Simulation summary

r²SCAN run on SrNiIn4 (Cmcm, no. 63) finished: highest phonon energy = 26 meV
r²SCAN run on Sn5AsP4 (Immm), 119Sn Mössbauer spectrum finished: mean isomer shift against CaSnO3 or SnO2 = 2.45 mm/s
HSE run on Cs2YbCdBi2 (P-4m2, no. 115) finished: calculated least direct gap = 0.86 eV, calculated band gap with spin-orbit coupling = 0.37 eV, calculated least direct gap with spin-orbit coupling = 0.46 eV
HSEsol run on AgIn3As2Se2 (P-4m2) finished: net magnetic moment = 0.00 μB per atom
r²SCAN run on Ca2Co4Ge3P (P4mm, no. 99) finished: log moment slope with log volume = 2.28, hydrostatic bulk modulus = 100 GPa
r²SCAN run on InGa3O6 (P-1, no. 2), (010) surface plane, O-terminated, with InGaO3 beneath finished: surface energy = 0.60 J/m²
r2SCAN+rVV10 run on BaSrTe2 (R-3m, no. 166) finished: shear modulus = 20.6 GPa, Young's modulus = 51.5 GPa, Poisson ratio = 0.25, density = 4.98 g/cm³, hydrostatic bulk modulus = 34.4 GPa, universal anisotropy index = 1.3
r2SCAN+rVV10 run on BaAg4Sb3 (P4/mmm) finished: states at Fermi level with spin-orbit coupling = 0.28 per eV per atom
r²SCAN run on LaMn4Al8 (I4/mmm, no. 139) finished: net magnetic moment = 0.00 μB per atom
r2SCAN+rVV10 run on Tl3IBrF (P2_1/m, no. 11) finished: formation energy = -1.18 eV per atom
HSE run on In4Al7GeP12 (P1, no. 1), intermediate pair configuration finished: calculated widest gap near the Fermi level = 1.231 eV, calculated gap between filled and empty levels = 0.704 eV
r2SCAN+rVV10 run on amorphous HfO2–Al2O3–La2O3–TiO2 (67.8 mol% HfO2, 9.4 mol% Al2O3, 7.6 mol% La2O3, 15.2 mol% TiO2) (remark: a learned potential made the glass) finished: density = 7.504 g/cm³, Young's modulus = 134.741 GPa, mean coordination of the cations = 6.053, mean bond length = 2.111 Å, formation energy = -3.624 eV/atom
HSE run on AgCu (P4/mmm) finished: lowest optical phonon at the zone centre (negative if imaginary) = 131.5 cm⁻¹
r2SCAN+rVV10 run on CuIn5Se8 (C2, no. 5) finished: field gradient Vzz (Cu) = -0.55 ×10²¹ V/m², field gradient's asymmetry (Cu) = 0.82, quadrupole coupling size (Cu) = 2.90 MHz, highest NQR line (Cu) = 1.61 MHz
PBEsol+DMFT at 600 K with a fixed double counting run on Ti6Pd7Al16 (Fm-3m, no. 225) finished: magnetic ions' share of the states at the poorer edge of the gap by DMFT, taken as 0 if there is no gap or a wide band sets it = 0.00 %
r2SCAN+rVV10 run on chalcopyrite CdSiP2 finished: density = 4.00 g/cm³, energy above competing phases = -121 meV/atom, cohesive energy = 3.60 eV/atom [experimental value: density 4 g/cm³ (chalcopyrite)]